Calculated properties

molybdenum(III) oxide (Mo2O3) (space group No. 167), temperature: 300; r2SCAN+U (remark: without scattering by spins); lattice thermal conductivity in its best direction at 300 K by the Boltzmann equation in r2SCAN+U 41.17 W/(m K); mean lattice thermal conductivity with one isotope of each element at 300 K by the Boltzmann equation in r2SCAN+U 31.42 W/(m K); lattice thermal conductivity along a at 300 K by the Boltzmann equation in r2SCAN+U 24.43 W/(m K); lattice thermal conductivity along b at 300 K by the Boltzmann equation in r2SCAN+U 24.43 W/(m K); lattice thermal conductivity along c at 300 K by the Boltzmann equation in r2SCAN+U 41.17 W/(m K)